Calculated properties

| formula | symmetry | theory | enthalpy of formation [eV per atom] | measured |
|---|---|---|---|---|
| Cu2CsSe2 | No. 12 | r²SCAN+rVV10 | -0.6 | - |
| Ir3ZrB4 | No. 176 | r²SCAN+rVV10 | -0.6 | - |
| GaAgGeSe4 | No. 82 | r2SCAN meta-GGA | -0.4 | - |
| chromium monohydride | No. 194 | r2SCAN meta-GGA | 0.0 | formation enthalpy -6 kJ/mol, or -0.031 eV/atom (298 to 423 K) |
| BaN | No. 12 | r2SCAN meta-GGA | -0.6 | - |
| Nb2SrBaO7 | No. 36 | r2SCAN meta-GGA | -3.2 | - |
| Mg2LiKP2 | No. 129 | r²SCANh | -0.9 | - |
| Pd9Mn4O26 | No. 12 | r²SCAN+U | -0.9 | - |